| Compound | Symmetry | System | experimental value | Method | Remark | Result |
|---|---|---|---|---|---|---|
| La3Cs3Te5S | #8 | - | - | MACE-MPA-0 (machine-learned potential) | - | arithmetic mean of the Voigt and Reuss shear moduli 13.36 GPa; E_Hill 33.84 GPa; frequency of the highest optical mode at Γ in the computed cell 178.5 1/cm; energy of mixing ΔE_mix (reference states: CsLaTe2 and CsLaS2, both in space group R3m) 8.483 meV/atom; Voigt-Reuss-Hill Poisson ratio ν_VRH 0.266; polycrystalline P-wave velocity 2.958 km s⁻¹ |
| rock salt PbTe | #225 | - | band gap = 0.32 eV (rock salt, 300 K) | G0W0 with spin-orbit coupling | - | computed VBM–CBM gap 0.3 eV |
| PuNp4S10 | #87 | - | - | DFT-r2SCAN | - | energy above the hull (EAH) 24 meV/atom; cohesion energy 5.20 eV per atom; mass per unit volume 7.35 g/cm³; E_form (SOC) -1.844 eV per atom |
| Li2Cr3WO8 | Cc | - | - | r2SCAN+U | - | electron effective mass m* 11.00 m_e |
| Mo12Ir3Bi5O48 | #1 | - | - | DFT-r2SCAN | - | modulus of rigidity (G) 11 GPa; elastic modulus 27 GPa |
| LaAs2 | #9 | missing arsenic atom, Wyckoff position 4a at (0.2, 0.38, 0.1), chemical potentials most favourable to the defect | - | r2SCAN with HSE06 band edges | further charges may be stable | formation energy (charge +3, Fermi level at VBM) 0.90 eV; formation energy (charge +1, Fermi level at VBM) 0.97 eV |
| AlMnNb | #74 | - | - | DFT-r2SCAN | - | average partial charge on niobium by Bader partitioning 0.48 e; average partial charge on manganese by Bader partitioning -1.20 e; average partial charge on aluminum by Bader partitioning 0.72 e |
| Ca3(SO4)3·2H2O | #5 | - | - | DFT-r2SCAN | - | electron DOS mass mde 0.56 m_e; electron effective density of states (Nc) at 300 K 1.1e+19 per cm³; gap to the next-higher conduction band 0.96 eV; hole mass 13 m_e; hole DOS effective mass 12 m_e; valence-band effective DOS at 300 K 1e+21 per cm³ |
| AlB2 | #191 | - | - | DFT-HSE06 | - | frequency of the lowest Γ-point optical mode (negative values denote imaginary frequencies) 300.9 1/cm |
| ZnAg2GeTe4 | #82 | absolute temperature 300 K | - | r2SCAN+rVV10 | - | lattice thermal conductivity along the a axis within a single 100 nm grain 0.85 W/(m K); single-grain lattice thermal conductivity κl (b axis, 100 nm grain) 0.85 W/(m K); intragrain lattice thermal conductivity along c for a grain size of 100 nm 0.73 W/(m K) |
| ordered AlP0.75As0.25 | #160 | - | - | DFT-HSE06 | - | computed minimum vertical band gap 3.014 eV; harmonic mean of the directional hole effective masses 0.349 m_e |
| Mn3O2F6 | #7 | - | - | r2SCAN+U | - | mass per unit volume 4.13 g/cm³ |
| AuAgSr4 | #123 | - | - | DFT-r2SCAN | elastically unstable | mass per unit volume 4.73 g/cm³ |
| Ba10Ge7O3 | #187 | - | - | DFT-r2SCAN | - | mass per unit volume 5.19 g/cm³; ΔE vs. competing phases 40 meV/atom; cohesion energy 4.09 eV per atom |
| Li2PtH6 | Fm-3m | Ga substituting for Pt, 1 in 8 | - | DFT (LDA) | doubtful: it includes the strain energy of another functional's geometry | substitution energy E_sub 5.2 eV |
| C14H8Cl2O2 | #13 | - | - | r2SCAN+rVV10 | - | conduction-band effective mass at 2° from the a axis 3.3 m_e; electron effective mass along the b axis 9.1 m_e |